## NpTe2 [P4/nmm]
r²SCAN+rVV10 results
unit cell volume (Z = 2): 179.8 Å³

## HfZrRu2N4 [P2/m, No. 10]
PET-MAD-S 1.6 (machine-learned potential) results
unit cell volume: 84.56 Å³
number of formula units Z: 1

## NaLi3Nb4O12 [R3, No. 146]
DFT (PBE) results
cell volume V (hexagonal axes): 714.7 Å³
number of atoms in the cell: 60

## Mn2Al2PbGe [P4mm, No. 99]
DFT-LDA results
volume of the unit cell (6 atoms): 94.23 Å³

## Sc3Pt4In [R-3m]
PET-OMat-S (machine-learned potential) results
volume of the unit cell (hexagonal axes, Z = 3): 433.4 Å³

## Cu2Zn [Cmmm]
r2SCAN meta-GGA results
conventional cell volume: 145.2 Å³
number of formula units Z: 4
volume per atom: 12.10 Å³

## Ti3CdN [Pm-3m, No. 221]
DFT (PBEsol) results
conventional cell volume (Z = 1): 70.70 Å³

## CdZn5Te6 [C222, No. 21]
DFT-LDA results
conventional cell volume (24 atoms): 601.7 Å³

## MoH [P42/mmc, No. 131]
DFT (PBE) results
cell volume V: 38.04 Å³
number of formula units Z: 2

## GaGeF7 [P21/c, No. 14]
r²SCAN+rVV10 results
unit cell volume: 405.0 Å³
number of formula units Z: 4
volume per atom: 11.25 Å³

## ordered Hf0.5Zr0.5O2 [C2/c, No. 15]
MACE-MPA-0 (machine-learned potential) results
unit cell volume: 554.0 Å³
number of atoms in the cell: 48
volume per atom: 11.54 Å³

## TaW2Mo5 [P42/mmc, No. 131]
DFT (PBEsol) results
conventional cell volume (16 atoms): 250.3 Å³
volume per atom: 15.64 Å³

## Sc8C2Bi3Pb [Amm2, No. 38]
PET-OMat-S (machine-learned potential) results
cell volume V: 619.8 Å³
number of atoms in the cell: 28
volume per atom: 22.13 Å³

## zinc-blende HgSe [F-43m]
r2SCAN meta-GGA results
unit-cell volume: 237.5 Å³
number of atoms in the cell: 8

## HfTaV2Ge2 [P4mm, No. 99]
PET-OMAD-S (machine-learned potential) results
volume of the conventional unit cell (Z = 1): 92.79 Å³

## TiRuAl2 [I-4m2, No. 119]
PET-MAD-S 1.6 (machine-learned potential) results
volume of the conventional unit cell: 115.3 Å³
number of atoms in the cell: 8

## LiCa3AlAs2S2 [P21/c]
r²SCAN+rVV10 results
volume of the conventional unit cell (Z = 4): 783.7 Å³

## Mo2Mn3Co [R-3m, No. 166]
DFT (PBEsol) results
unit-cell volume (hexagonal axes): 213.5 Å³
number of formula units Z: 3
volume per atom: 11.86 Å³

## Ba2YbCl6 [P-3m1]
r²SCAN+rVV10 results
unit-cell volume: 266.3 Å³
number of atoms in the cell: 9

## Ga2AlB2P5 [Cm, No. 8]
HSE06 hybrid DFT results
volume of the unit cell (20 atoms): 330.1 Å³
volume per atom: 16.50 Å³

## EuAuIn2 [Cmcm, No. 63]
DFT (PBE) results
unit-cell volume (16 atoms): 402.6 Å³
volume per atom: 25.16 Å³

## Ta3RhFe2Al3 [P-62m]
DFT (PBEsol) results
conventional cell volume (9 atoms): 129.5 Å³
volume per atom: 14.38 Å³

## orthorhombic perovskite strontium plumbate
optB86b-vdW results
cell volume (20 atoms): 300.0 Å³
volume per atom: 15.00 Å³

## Hf2Nb2Ge3 [C2/m, No. 12]
r2SCAN meta-GGA results
cell volume (Z = 2): 253.7 Å³

## TaNbSnC [P63/mmc, No. 194]
r2SCAN meta-GGA results
cell volume: 260.3 Å³
number of atoms in the cell: 16
volume per atom: 16.27 Å³

## Al4PAsSb2 [R3m, No. 160]
optB86b-vdW results
unit cell volume (hexagonal axes): 616.9 Å³
number of formula units Z: 3

## K2TlNbO4 [I-42m]
r2SCAN meta-GGA results
conventional cell volume (16 atoms): 321.8 Å³

## Rb3RhCl2F4 [C2/m, No. 12]
DFT (PBEsol) results
volume of the unit cell (Z = 2): 494.5 Å³
volume per atom: 24.73 Å³

## LuFe2O4 [P1, No. 1]
r²SCAN+U results
unit-cell volume: 517.9 Å³
number of atoms in the cell: 42

## orthorhombic PtSi [Pnma]
DFT (PBE) results
volume of the conventional unit cell (8 atoms): 123.4 Å³

## Mn3Fe4V6O24 [P-1, No. 2]
r²SCAN+U results
unit cell volume (Z = 1): 470.6 Å³

## CuCdO2 [P21/m, No. 11]
r2SCAN meta-GGA results
unit cell volume (8 atoms): 101.3 Å³